Formula  Symmetry  Functional  Remark  Result
Ti3MoRuCo  No. 99  DFT (r2SCAN)  -  net magnetic moment 0.48 μB/formula unit
Cd4Zn12S15  I-43m  r2SCAN+rVV10  -  total magnetic moment 0.00 μB per formula unit
Cu2GaAl3  No. 115  DFT (r2SCAN)  -  net magnetic moment per formula unit 0.00 μB
In3AsS6  No. 1  r2SCAN+rVV10  -  total magnetic moment 0.00 μB per formula unit
HgNiC4N4S4  I-4  vdW-DF-C09  another spin order may be lower  total spin moment per formula unit 2.00 μB
WMnCoIr  No. 47  DFT (r2SCAN)  -  magnetic moment 0.90 μB per formula unit
ScZr3Mn2Al6  P3m1  DFT (r2SCAN)  -  magnetic moment per formula unit 0.00 μB
Rb4Sn3Br12  No. 148  r2SCAN+rVV10  -  total spin moment 0.00 μB/formula unit
EuRhC2  No. 38  DFT (r2SCAN)  the magnetic order is undecided  magnetic moment per formula unit 0.00 μB
Ca2MnO3  Immm  DD-r2SCANH  -  net moment per formula unit 0.00 μB
CaBrCl (calcium bromide chloride)  No. 29  DFT (r2SCAN)  -  total magnetic moment 0.00 μB per formula unit
BaPdAs  No. 194  DFT (r2SCAN)  -  total spin moment per formula unit 0.00 μB
CaBe3Co  No. 63  DFT-PBE  -  total magnetic moment per formula unit 0.00 μB
MgSb2Se4  R-3m  DFT (r2SCAN)  -  net magnetic moment per formula unit 0.00 μB
Cs2KMoBr3F3  No. 42  PBEsol+SOC  another spin order may be lower  total magnetic moment 3.00 μB/formula unit
TlCuSe  No. 129  vdW-DF3-opt2  -  net magnetic moment 0.00 μB/formula unit
EuIr2Si2  I4/mmm  vdW-DF3-opt2  -  magnetic moment 6.73 μB per formula unit
CdInSbTe  No. 31  DFT (r2SCAN)  -  total magnetic moment 0.00 μB/formula unit
MnZn  No. 221  DFT (LDA)  other calculations of this phase find no net moment  total spin moment 2.65 μB per formula unit
CrV2O6  P42/mnm  r2SCAN+U  -  magnetic moment 4.00 μB per formula unit
Zr3TiAs2  No. 71  DFT (r2SCAN)  -  total magnetic moment 0.00 μB/formula unit
Co3NiCu2  C2/m  DFT-PBEsol  another spin order may be lower  net magnetic moment 5.39 μB/formula unit
Rh3Zn4  No. 139  DFT (r2SCAN)  -  total magnetic moment 0.00 μB/formula unit
TmCuSn  No. 186  DFT-PBE  4f moments left out  net magnetic moment 0.00 μB/formula unit
Eu2HgSeTe2  No. 139  hybrid DFT (HSE06)  doubtful: it relaxed to a cell whose proportions differ from the given one's by over 8%; another spin order may be lower  total magnetic moment 14.00 μB/formula unit
Na4CuNiF8  I4/mcm  DFT (r2SCAN)  another spin order may be lower  total spin moment 3.00 μB per formula unit
zinc blende manganese monoselenide  No. 216  hybrid DFT (HSE06)  -  net magnetic moment 0.00 μB/formula unit
CaPbAlTaO6  R3  DFT (r2SCAN)  -  magnetic moment 0.00 μB/formula unit
Pt7Ni5  Pmm2  DFT-PBEsol  -  magnetic moment per formula unit 5.22 μB
orthorhombic lanthanum scandium oxide  No. 62  DFT-PBE  -  magnetic moment 0.00 μB per formula unit
PbMn2F6  No. 162  DFT (LDA)  other calculations of this phase find no net moment  magnetic moment 10.00 μB per formula unit
cubic RbNiF3  Pm-3m  RPBE  -  net magnetic moment 0.00 μB per formula unit